First-principles data

With PBEsol, we obtain for TiWRu2 (Cmcm) (remark: without LO-TO splitting) a highest-frequency Γ mode without LO–TO splitting of 289 cm⁻¹.
Calculations on Y5RuZn4 (P4/mmm) with r2SCAN yield an interband imaginary permittivity ε″ at 0.5 eV of 31, an interband imaginary permittivity ε″ at 0.75 eV of 18, an interband imaginary permittivity ε″ at 1 eV of 23, an interband imaginary permittivity ε″ at 1.25 eV of 15, an interband imaginary permittivity ε″ at 1.5 eV of 18 and an interband imaginary permittivity ε″ at 2 eV of 17.
With r²SCAN+rVV10, we obtain for monolayer SnO on Tl(0001) an unrelaxed W_sep of 0.379 J m⁻², a vertical separation dz at the interface of 3.15 Å and a work function Φ of the contact of 3.62 eV.
Calculations on Pd_Ag in CaAg2O4 (I4_1/a) (substitution level 1/8) with DD-RSH-CAM yield a computed largest spacing between adjacent energy levels near the Fermi level of 2.718 eV, a computed energy gap between occupied and unoccupied states of 2.718 eV, a M_tot per cell of 1 μ_B and a maximum site-projected spin moment of 0.545 μ_B.
With r²SCAN+rVV10, we obtain for C5H7CdCl2NO2 (P212121) an average electron effective mass of 20.00 m₀.
Calculations on BeZnGe2As4 (I-4) with r2SCAN (remark: without LO-TO splitting) yield a highest-frequency Γ mode without LO–TO splitting of 507 cm⁻¹.
With r²SCAN+rVV10, we obtain for Sr(111) on W-ended WC(0001) (tungsten carbide structure) a work of separation W_sep of 1.97 J m⁻², an interfacial work of adhesion (bounded above by 2γ of the metal) of 0.86 J m⁻², a Young's contact angle of 0 degrees and a film–substrate separation of 3.00 Å.
With r²SCAN+rVV10, we obtain for ZnBeTe2 (Pmn2_1) (evaluated at temperature T = 300 K) a κL along a in a single 100 nm grain of 8.9 W/m·K, a κL ∥ b (within one 100 nm grain) of 6.1 W/m·K and a single-grain lattice thermal conductivity κl (c axis, 100 nm grain) of 6.3 W/m·K.
With HSE06, we obtain for the (100) La2Rh2In surface (P4/mbm) (3.8 Å thick) (remark: doubtful) a work function φ of 2.33 eV.
Calculations on TaCu (Pnma) with PBEsol yield a lowest optical-branch frequency at the BZ center (negative for an imaginary mode) of -47.20 cm⁻¹.
Calculations on CdMgSSe (Cm) with GW (G0W0 from r²SCAN) yield a computed direct band gap of 3.094 eV.
Calculations on the antifluorite Ir2P(100)/rhombohedral MgB9N(0001) interface with r²SCAN+rVV10 yield a smallest cross-interface atomic separation of 2.04 Å and an interfacial dipole of 0.90 eV.
With LDA, we obtain for the (10-10) Mg3Pd2Ag3 surface (P-62m) (18.8 Å thick) (remark: doubtful: it includes the strain energy of another functional's geometry) a γ_surf of 1.46 J m⁻².
With r²SCAN+rVV10, we obtain for amorphous Sb27P7Te66 (remark: a learned potential made the glass) a mass density ρm of 5.720 g/cm3, a Young modulus of 22.193 GPa, a mean coordination of 2.593, an average bond length of 2.843 Å and a formation energy per atom of 0.049 eV per atom.
Calculations on Ba2ScBi2 (Ibam) with r²SCAN+rVV10 yield a volume of 39.9 A^3/atom.
Calculations on MgHg2Zn2Se5 (I-4m2) with MACE-MPA-0 (machine-learned potential) yield a lowest optical-branch frequency at the BZ center (negative for an imaginary mode) of 21.99 cm⁻¹.
With HSE06, we obtain for Cu4CrS4 (I-42m) a computed smallest direct gap of 0.98 eV.
With r²SCAN+U, we obtain for Bi2FeTiO6 (P21/c) an electric field gradient Vzz at Bi of -11.0 ×10²¹ V/m², a Bi-site field-gradient asymmetry parameter of 0.59, a modulus of the bismuth nuclear quadrupole coupling e²Qq/h of 113 MHz, a highest NQR transition frequency for Bi of 18.2 MHz, an electric field gradient Vzz at Fe of 15.8 ×10²¹ V/m² and a Fe-site field-gradient asymmetry parameter of 0.41.
Calculations on the Al_Hf–H_i complex in m-hafnia with HSE06 yield a total magnetic moment in charge state +1 of 1 μ_B, a total magnetic moment in charge state 0 of 0 μ_B and a total magnetic moment in charge state -2 of 0 μ_B.
Calculations on n-type conduction in Zn3BeSe4 (I-42m) with r²SCAN+SOC yield a S at carrier concentration 1e+18 cm⁻³ and T = 900 K of -408 uV/K, a S at carrier concentration 1e+19 cm⁻³ and T = 900 K of -218 uV/K and a S at carrier concentration 1e+20 cm⁻³ and T = 900 K of -82 uV/K.
With r2SCAN, we obtain for fcc cobalt monohydride a mass per unit volume of 7.42 g/cm3 and an atomization energy per atom of 3.45 eV per atom.
Calculations on the α-MoGe2(001)/tetragonal HgCdTe2(100) [zincblende (110)] interface with r²SCAN+rVV10 yield a smallest cross-interface atomic separation of 2.68 Å and an interfacial dipole of -0.14 eV.
Calculations on MnTiF6 (Fm-3m) with LDA yield a G_Hill of 31.20 GPa, a Hill-averaged Young's modulus of 84.70 GPa, a C11 of 229.4 GPa, a C12 of 34.01 GPa, a C44 of 10.83 GPa and a maximum site-projected spin moment of 4.458 μ_B.
With r2SCAN, we obtain for Ni2CuSi4 (R-3m) a plasma energy ħω_p of 6.17 eV, a vF,rms of 9.07 ×10⁵ m/s, a resistivity–mean free path product (ρλ) of 12.1 ×10⁻¹⁶ Ω m², a lowest plasma frequency ωp of 3.62 eV, a highest plasma frequency ωp in any direction of 7.11 eV and an electrical resistivity times electron mean free path (ρ·λ) for transport along the best axis of 9.21 ×10⁻¹⁶ Ω m².
With r2SCAN, we obtain for Sc3Hf2N4 (R-3m) a unit-cell parameter a of 3.198 Å, a c-axis length of 39.38 Å, a mass per unit volume of 7.826 g/cm3, an average nearest-neighbor distance ⟨dNN⟩ of 2.240 Å, a shortest Sc–X distance (X in the first shell) of 2.223 Å and a longest center-to-vertex distance in the Sc coordination polyhedron of 2.262 Å.
Calculations on Zn2Cd3SeTe4 (Cm) with GW (G0W0 from r²SCAN) yield a computed direct band gap of 1.813 eV.
Calculations on Co3Ni7 (Amm2) (+2% uniaxial strain along [100], other dimensions held) with r2SCAN yield a density of electronic states g(E) within roughly 0.2 eV on either side of the Fermi level of 0.933 states/eV per atom, a near-EF spin polarization of -68.44 % and a maximum site-projected spin moment of 1.969 μ_B.
With r2SCAN, we obtain for La4TiN5 (I4) an interband imaginary permittivity ε″ at 3 eV of 4.8 and an interband imaginary permittivity ε″ at 5 eV of 7.3.
Calculations on Pt4AgTiCu4 (Pmmm) (-4.5% biaxial strain parallel to (100), zero out-of-plane strain) with EAM (force field) (remark: doubtful: it relaxed to a cell whose proportions differ from the given one's by over 8%) yield an E(ε) − E(0) of 71.03 meV/atom and a mean in-plane stress σ∥ (positive = tensile) of -20.36 GPa.
With HSE06+SOC, we obtain for n-type conduction in CaPd(BO3)2 (R-3) a maximum power factor per unit relaxation time (PF/τ) at 300 K of 23 ×10¹⁰ W/(m K² s), a maximum power factor per unit relaxation time (PF/τ) at 600 K of 30 ×10¹⁰ W/(m K² s) and a maximum power factor per unit relaxation time (PF/τ) at 900 K of 29 ×10¹⁰ W/(m K² s).
With HSE06, we obtain for Cl on S's site in Ba3Sb2S7 (C2/c) (site 8f at 0.25 0.1 0.63) a (+/−) defect level above the top of the valence band of 1.23 eV and a (+/−) defect level below the bottom of the conduction band of 1.55 eV.
With r2SCAN, we obtain for Pb2B2O5 (P1) (remark: signs depend on the cell's orientation) a piezoelectric coefficient d21 of 3.8 pC/N, a piezoelectric coefficient d22 of -3.5 pC/N, a piezoelectric coefficient d23 of -1.5 pC/N, a piezoelectric coefficient d24 of 5.8 pC/N, a piezoelectric coefficient d25 of 4.3 pC/N and a piezoelectric coefficient d26 of -17.3 pC/N.